Simulation summary

- cubic GeV4S8 (F-43m, cubic), (110) face, S termination above a half layer of S and V: r²SCAN Δz of surface S (positive away from the slab center) -0.12 Å
- Rh2ZnGe (Fm-3m), (100) surface, ending in half a plane of ZnGe over 2 Rh: r²SCAN Δz of surface Zn (positive away from the slab center) -0.07 Å, Δz of surface Ge (positive away from the slab center) -0.27 Å
- orthorhombic Mg2In3Sn3 (Pmmm, orthorhombic), (001) face, a half layer of Sn termination above MgIn: r²SCAN Δz of surface Sn (positive away from the slab center) -0.08 Å
- SrIrSi2 (Cmcm), (110) surface, ending in Sr over Si: r²SCAN Δz of surface Sr (positive away from the slab center) -0.07 Å
- monoclinic CuNbO3 (P21/c, monoclinic), (001) face, a half layer of Cu2O2 termination above 2 O, Nb, Nb, 2 O and Cu2O2: r²SCAN Δz of surface Cu (positive away from the slab center) -0.23 Å, Δz of surface O (positive away from the slab center) 0.09 Å
- triclinic CsSnSe3 (P-1, triclinic), (11-1) face, Se termination above Se and SnSe: r²SCAN+rVV10 Δz of surface Se (positive away from the slab center) -0.10 Å
- tetragonal ThCr2Ge2 (I4/mmm, tetragonal), (101) face, Ge termination above Cr: r²SCAN Δz of surface Ge (positive away from the slab center) -0.03 Å
- Y3NiAl3Ge2 (P-62m), (10-10) surface, ending in Y over Ge: r²SCAN Δz of surface Y (positive away from the slab center) -0.08 Å
- TaWO4 (Cmmm), (010) surface, ending in O over TaWO2: r²SCAN+U Δz of surface O (positive away from the slab center) -0.02 Å
- rutile (titanium(IV) oxide), (110) face, O termination above Ti2O2: r²SCAN Δz of surface O (positive away from the slab center) 0.05 Å
- cubic Cs3SbS3 (P213, cubic), (100) face, S termination above 2 Cs: r²SCAN+rVV10 Δz of surface S (positive away from the slab center) -0.05 Å
- tetragonal PrIrIn5 (P4/mmm, tetragonal), (100) face, a half layer of In termination above PrIrIn2: r²SCAN Δz of surface In (positive away from the slab center) -0.02 Å
- orthorhombic CoGeTe (Pbca, orthorhombic), (010) face, Ge termination above Co: r²SCAN Δz of surface Ge (positive away from the slab center) -0.40 Å
- Zr2Cu (I4/mmm), (001) surface, ending in Zr over Cu: r²SCAN Δz of surface Zr (positive away from the slab center) -0.10 Å
- Rb2WS4 (Pnma), (001) surface, ending in Rb over 2 S: r²SCAN+rVV10 Δz of surface Rb (positive away from the slab center) -0.04 Å
- C5H9CdClN2S3 (P-1), (001) surface, ending in H (out of CH2) over H (out of CH), C (out of CH), CH (out of CH2) and 2 H: r²SCAN+rVV10 Δz of surface H (positive away from the slab center) -0.15 Å